Simulation summary

- Ti$_4$Fe$_3$Co (Pmmm, orthorhombic): r2SCAN volume-normalized absorption cross section of a small nanosphere in water (400–700 nm) 8.7 μm²/μm³, volume-normalized absorption cross section of a small nanosphere in water (700–1350 nm) 4.3 μm²/μm³
- orthorhombic Ca$_3$Mn$_2$O$_7$ (Cmc2$_1$, orthorhombic): r2SCAN shear modulus μ 86 GPa, Young's modulus E 221 GPa
- Rb$_4$U$_3$PuO$_{12}$ (C2/m, monoclinic): r²SCAN+U magnetic moment per atom 0.00 μB per atom
- NbAgAu$_4$ (P4/mmm, tetragonal): r2SCAN shear modulus μ 29.9 GPa, Young's modulus E 84.2 GPa, negative ratio of transverse to axial strain 0.41, mass per unit volume 15.7 g cm⁻³, inverse volume compressibility 150 GPa, universal anisotropy factor A$_U$ 1.4
- ZrTiO$_4$ (P2/c, monoclinic), Cl$_{\mathrm{O}}$ center, at (x, y, z) = (0.24, 0.08, 0.59), Wyckoff 4g: r²SCAN with HSE06 band edges (remark: further charges may be stable) trap level E$_t$ − E$_v$ (0/1+) 4.08 eV, trap depth E$_c$ − E$_t$ (0/1+) 0.67 eV
- Zr$_4$N$_2$O$_5$ (I4cm, tetragonal), +1% isotropic strain within the (110) plane: r2SCAN volume per atom 12.1 Å3/atom
- NbNiAs (Pnma, orthorhombic): r2SCAN absolute value of eQV_zz/h at the nickel nucleus 5.64 MHz, frequency of the uppermost Ni NQR line 2.88 MHz, principal EFG component V$_{zz}$ at the As site 5.48 ×10²¹ V/m², EFG asymmetry parameter η at the As site 0.01, absolute value of eQV_zz/h at the arsenic nucleus 41.2 MHz, frequency of the uppermost As NQR line 20.6 MHz
- Sr2Pt4Sn3As (P-4m2): r2SCAN ρλ along the worst axis 79.5 ×10⁻¹⁶ Ω m²